{"compound": "cubic Ni3Al7", "space_group": "Im-3m", "method": "DFT-r2SCAN", "imaginary dielectric function ε_2 (interband only) at 3 eV": 24, "imaginary dielectric function ε_2 (interband only) at 5 eV": 8.1}